DFT results

formula  symmetry  system  method  result
trigonal RbNa3Ag8 intermetallic  #156  spin-orbit: if heavy  r2SCAN with the coupling to phonons  Sommerfeld coefficient γ (r2SCAN, SOC-corrected where applicable) 9.50 mJ/(mol K²)
tetragonal CaNi5Si2 (calcium nickel silicide)  #139  spin-orbit: if heavy  r2SCAN with the coupling to phonons  Sommerfeld coefficient γ (r2SCAN, SOC-corrected where applicable) 6.57 mJ/(mol K²)
Hf3SiC  Cmcm  -  Eliashberg theory (on r2SCAN's linear response, with PBEsol's spin-orbit correction)  Sommerfeld coefficient γ (r2SCAN, SOC-corrected where applicable) 7.92 mJ/(mol K²); r2SCAN superconducting critical temperature from the anisotropic Eliashberg equations with any spin–orbit coupling (SOC) correction applied 0.4 K; electron-phonon coupling strength 0.41; Tc from the isotropic Eliashberg equations using r2SCAN with any SOC correction applied 0.4 K; intrinsic London penetration depth from r²SCAN, with any correction for spin-orbit coupling 58 nm; clean-limit coherence length (r2SCAN, with any SOC correction) 1102 nm
rhombohedral Ti6NbCN6  #160  spin-orbit: if heavy  r2SCAN with the coupling to phonons  Sommerfeld coefficient γ (r2SCAN, SOC-corrected where applicable) 26.02 mJ/(mol K²)
monoclinic TiNb2C3 (titanium niobium carbide)  #12  spin-orbit: if heavy  r2SCAN with the coupling to phonons  Sommerfeld coefficient γ (r2SCAN, SOC-corrected where applicable) 7.55 mJ/(mol K²)
rhombohedral AgSb3 (silver antimonide)  #166  -  Eliashberg theory (on r2SCAN's linear response, with PBEsol's spin-orbit correction)  Sommerfeld coefficient γ (r2SCAN, SOC-corrected where applicable) 9.32 mJ/(mol K²); r2SCAN superconducting critical temperature from the anisotropic Eliashberg equations with any spin–orbit coupling (SOC) correction applied 5.6 K; electron-phonon coupling strength 1.03; Tc from the isotropic Eliashberg equations using r2SCAN with any SOC correction applied 5.5 K; relative width of the superconducting gap distribution on the Fermi surface in r2SCAN, with any spin-orbit coupling correction 25 %; intrinsic London penetration depth from r²SCAN, with any correction for spin-orbit coupling 38 nm
monoclinic Zr4Cd2O (zirconium cadmium oxide)  #12  -  r2SCAN with the coupling to phonons  Sommerfeld coefficient γ (r2SCAN, SOC-corrected where applicable) 20.32 mJ/(mol K²)
tetragonal Hf3Te2 (hafnium telluride)  #139  -  Eliashberg theory (on r2SCAN's linear response, with PBEsol's spin-orbit correction)  Sommerfeld coefficient γ (r2SCAN, SOC-corrected where applicable) 5.87 mJ/(mol K²); r2SCAN superconducting critical temperature from the anisotropic Eliashberg equations with any spin–orbit coupling (SOC) correction applied 0.4 K; electron-phonon coupling strength 0.38; Tc from the isotropic Eliashberg equations using r2SCAN with any SOC correction applied 0.0 K; λep⟨(ħω)²⟩ in r²SCAN, including any correction for spin–orbit coupling 43 meV²; logarithmic average phonon frequency ω_log in r2SCAN, including any spin-orbit correction 8.6 meV
monoclinic Au2InSb (gold indium antimonide)  #6  -  Eliashberg theory (on r2SCAN's linear response, with PBEsol's spin-orbit correction)  Sommerfeld coefficient γ (r2SCAN, SOC-corrected where applicable) 6.61 mJ/(mol K²); r2SCAN superconducting critical temperature from the anisotropic Eliashberg equations with any spin–orbit coupling (SOC) correction applied 3.1 K; electron-phonon coupling strength 0.80; Tc (isotropic Migdal–Eliashberg) 2.9 K; relative width of the superconducting gap distribution on the Fermi surface in r2SCAN, with any spin-orbit coupling correction 47 %; intrinsic London penetration depth from r²SCAN, with any correction for spin-orbit coupling 37 nm
tetragonal Nb3Ga2 intermetallic  #127  -  r2SCAN with the coupling to phonons  Sommerfeld coefficient γ (r2SCAN, SOC-corrected where applicable) 5.35 mJ/(mol K²)
tetragonal Nb4ZnSi (niobium zinc silicide)  #124  -  r2SCAN with the coupling to phonons  Sommerfeld coefficient γ (r2SCAN, SOC-corrected where applicable) 14.17 mJ/(mol K²)
cubic LiBe intermetallic  #227  spin-orbit: if heavy  r2SCAN with the coupling to phonons  Sommerfeld coefficient γ (r2SCAN, SOC-corrected where applicable) 2.25 mJ/(mol K²)
ScHf2N3  P-3m1  -  Eliashberg theory (on r2SCAN's linear response, with PBEsol's spin-orbit correction)  Sommerfeld coefficient γ (r2SCAN, SOC-corrected where applicable) 5.63 mJ/(mol K²); r2SCAN superconducting critical temperature from the anisotropic Eliashberg equations with any spin–orbit coupling (SOC) correction applied 4.9 K; electron-phonon coupling strength 0.59; Tc from the isotropic Eliashberg equations using r2SCAN with any SOC correction applied 4.4 K; relative width of the superconducting gap distribution on the Fermi surface in r2SCAN, with any spin-orbit coupling correction 55 %; intrinsic London penetration depth from r²SCAN, with any correction for spin-orbit coupling 35 nm
HfMoN  P4/nmm  -  Eliashberg theory (on r2SCAN's linear response, with PBEsol's spin-orbit correction)  Sommerfeld coefficient γ (r2SCAN, SOC-corrected where applicable) 3.26 mJ/(mol K²); r2SCAN superconducting critical temperature from the anisotropic Eliashberg equations with any spin–orbit coupling (SOC) correction applied 0.4 K; electron-phonon coupling strength 0.37; Tc (isotropic Migdal–Eliashberg) 0.2 K; intrinsic London penetration depth from r²SCAN, with any correction for spin-orbit coupling 46 nm; clean-limit coherence length 2538 nm
tetragonal Hf2Si (hafnium silicide)  #140  -  Eliashberg theory (on r2SCAN's linear response, with PBEsol's spin-orbit correction)  Sommerfeld coefficient γ (r2SCAN, SOC-corrected where applicable) 3.64 mJ/(mol K²); r2SCAN superconducting critical temperature from the anisotropic Eliashberg equations with any spin–orbit coupling (SOC) correction applied 0.0 K; electron-phonon coupling strength 0.25; Tc (isotropic Migdal–Eliashberg) 0.0 K; λep⟨(ħω)²⟩ in r²SCAN, including any correction for spin–orbit coupling 105 meV²; logarithmic average phonon frequency ω_log in r2SCAN, including any spin-orbit correction 16.7 meV
ScZr4N4  C2/m  spin-orbit: if heavy  r2SCAN with the coupling to phonons  Sommerfeld coefficient γ (r2SCAN, SOC-corrected where applicable) 14.99 mJ/(mol K²)
ScGa  Pm-3m  spin-orbit: if heavy  r2SCAN with the coupling to phonons  Sommerfeld coefficient γ (r2SCAN, SOC-corrected where applicable) 2.28 mJ/(mol K²)
orthorhombic Hf5B6 (hafnium boride)  #65  -  Eliashberg theory (on r2SCAN's linear response, with PBEsol's spin-orbit correction)  Sommerfeld coefficient γ (r2SCAN, SOC-corrected where applicable) 9.47 mJ/(mol K²); r2SCAN superconducting critical temperature from the anisotropic Eliashberg equations with any spin–orbit coupling (SOC) correction applied 0.0 K; electron-phonon coupling strength 0.29; Tc (isotropic Migdal–Eliashberg) 0.0 K; λep⟨(ħω)²⟩ in r²SCAN, including any correction for spin–orbit coupling 480 meV²; logarithmic average phonon frequency ω_log in r2SCAN, including any spin-orbit correction 27.4 meV
L12 YPt3  Pm-3m  -  Eliashberg theory (on r2SCAN's linear response, with PBEsol's spin-orbit correction)  Sommerfeld coefficient γ (r2SCAN, SOC-corrected where applicable) 8.65 mJ/(mol K²); r2SCAN superconducting critical temperature from the anisotropic Eliashberg equations with any spin–orbit coupling (SOC) correction applied 0.0 K; electron-phonon coupling strength 0.29; Tc (isotropic Migdal–Eliashberg) 0.0 K; λep⟨(ħω)²⟩ in r²SCAN, including any correction for spin–orbit coupling 47 meV²; logarithmic average phonon frequency ω_log in r2SCAN, including any spin-orbit correction 11.3 meV
rhombohedral Sc3O2S2  #166  spin-orbit: if heavy  r2SCAN with the coupling to phonons  Sommerfeld coefficient γ (r2SCAN, SOC-corrected where applicable) 15.71 mJ/(mol K²)